formula  space group  method  result
C34H32N4O8Zn2  P-1  r2SCAN+rVV10  N_v at 300 K 1.9e+21 cm^-3; energy separation between the two highest valence bands 0.00 eV
Np3LiRb2S8  P1  r2SCAN+rVV10  N_v at 300 K 1.8e+20 cm^-3; energy separation to the next valence band of the same spin 0.02 eV; separation of the valence-band edges of the two spin channels 0.73 eV